crystal & symmetry & functional & result \\
\hline
CuAu-I ordered In0.5Ga0.5As & - & r2SCAN & cell volume V (4 atoms) 102.1 Å³ \\
Heusler TiCo2Al & - & PBEsol & unit cell volume 190.9 Å³; number of formula units Z 4; volume per atom 11.93 Å³ \\
CuNiFeKrS4 & C2/m, #12 & r²SCAN+rVV10 & unit cell volume 633.6 Å³; number of atoms in the cell 32; volume per atom 19.80 Å³ \\
Li2ZnSi2 & I41/amd, #141 & r2SCAN & unit cell volume 296.4 Å³; number of formula units Z 4; volume per atom 14.82 Å³ \\
Ti3Ir2NiGa3 & P-62m, #189 & MACE-MPA-0 (machine-learned potential) & unit cell volume (Z = 1) 132.7 Å³ \\
PbTiO3 & Amm2, #38 & SevenNet-0+D3(BJ) (machine-learned potential) & unit cell volume (10 atoms) 125.8 Å³ \\
AgSnBSe4 & I-4 & r²SCAN+rVV10 & volume of the conventional unit cell 347.2 Å³; number of atoms in the cell 14 \\
InAl2NAs2 & P3m1, #156 & LDA & unit cell volume (Z = 1) 118.2 Å³ \\
Al3P2As & Imm2, #44 & PET-OMat-S (machine-learned potential) & volume of the unit cell 260.5 Å³; number of formula units Z 2 \\
Sr4PtAu & P4/mmm, #123 & PBEsol & unit cell volume (Z = 1) 202.8 Å³ \\
Fe7Ga3 & C2/m, #12 & PBEsol & cell volume (Z = 2) 235.0 Å³ \\
Mn5Fe & Cmmm & r2SCAN & conventional cell volume (12 atoms) 162.1 Å³; volume per atom 13.51 Å³ \\
SrLiP & P63/mmc, #194 & PBEsol & unit cell volume (6 atoms) 129.4 Å³ \\
SrZrF6 & Fm-3m, #225 & r2SCAN & unit-cell volume (32 atoms) 697.6 Å³; volume per atom 21.80 Å³ \\
Y3Ge2 & P4/mbm, #127 & optB86b-vdW & conventional cell volume (Z = 2) 240.1 Å³ \\
Mg5In & P-62m, #189 & OFR2 & unit cell volume 131.0 Å³; number of atoms in the cell 6 \\